First-principles data

Crystal, Symmetry, Method, Result
C12H12BiBr3N2, P-1, r2SCAN shifted to the HSE06 gap with spin–orbit coupling, refractive index n (λ → ∞) 1.92; high-frequency dielectric constant 3.68; n at 589 nm 2.00; long-wavelength refractive-index anisotropy 0.208; birefringence at 589 nm 0.225; Abbe number 14
Gd4Zr3O12, P1, r2SCAN shifted to the HSE06 gap, refractive index n (λ → ∞) 2.03; high-frequency dielectric constant 4.11; n at 589 nm 2.06; long-wavelength refractive-index anisotropy 0.041; birefringence at 589 nm 0.044; Abbe number 43
RbKV2Cl8, R-3, r2SCAN+U+rVV10 shifted to the HSE06 gap, refractive index n (λ → ∞) 1.69; high-frequency dielectric constant 2.84; n at 589 nm 1.72; long-wavelength refractive-index anisotropy 0.003; birefringence at 589 nm 0.004; Abbe number 25
Fe3Se4 (triiron tetraselenide), I4_1, r2SCAN shifted to the HSE06 gap, refractive index n (λ → ∞) 3.17; high-frequency dielectric constant 10.1; n at 589 nm 2.98; long-wavelength refractive-index anisotropy 0.155; birefringence at 589 nm 0.451; photon energy at which the direct absorption coefficient reaches 1 μm⁻¹ 1.28 eV